Simulation summary

With DFT (r2SCAN), we obtain for Pd5PtSb2 (space group Pbam) an E above hull of 83 meV/atom, a cohesive energy of 4.23 eV atom⁻¹, a density of states at the Fermi level of 0.81 per eV per atom, a band-structure Sommerfeld coefficient γ_band of 15.28 mJ/(mol K²), a calculated density of 12.35 g/cm³ and an energy of formation including the spin-orbit interaction of -0.308 eV atom⁻¹.

Calculations on La2Pt4InSi3 (space group P-4m2) with DFT (r2SCAN) yield an E above hull of 53 meV/atom, a cohesive energy of 5.79 eV atom⁻¹, a density of states at the Fermi level of 0.48 per eV per atom, a band-structure Sommerfeld coefficient γ_band of 11.3 mJ/(mol K²), a calculated density of 10.8 g/cm³ and an energy of formation including the spin-orbit interaction of -1.076 eV atom⁻¹.